DFT results

We ran r2SCAN+rVV10 on As$_2$Se$_3$ [P-3m1, #164] and found that its E$_{vac}$ − E$_{CBM}$ (monolayer) is 4.59 eV, its monolayer thickness between outermost atomic centers is 6.42 angstrom, its lattice strain on going from bulk to free-standing monolayer is 0.0 %, its bulk interlayer spacing is 9.51 angstrom and its minimum interlayer atom–atom distance is 3.78 angstrom.